## Sb<sub>3</sub>O<sub>2</sub>S<sub>3</sub> in I4/mmm
r²SCAN+rVV10 results
ε<sub>2</sub>^inter(3 eV): 8.4
ε<sub>2</sub>^inter(5 eV): 12

## Y3Mg3PtSi2 in P-62m
r²SCAN results
ε<sub>2</sub>^inter(3 eV): 13
ε<sub>2</sub>^inter(5 eV): 7.3